Task: estimate the DFT (r2SCAN) result for tetragonal Ni4SiB (P4/nbm).
Answer: cell volume 117.1 Å³ and number of formula units Z 2

Task: estimate the DFT (r2SCAN) result for tetragonal LaSbSe (P4/nmm).
Answer: unit cell volume (Z = 2) 169.7 Å³

Task: estimate the MACE-MPA-0 (machine-learned potential) result for trigonal Hf2NiCu3Al2 (P3m1).
Answer: volume of the conventional unit cell (Z = 1) 120.8 Å³

Q: What does DFT (PBEsol) give for tetragonal GeBi2S2Te2 (I-4m2)?
A: The unit cell volume (14 atoms) is 406.0 Å³.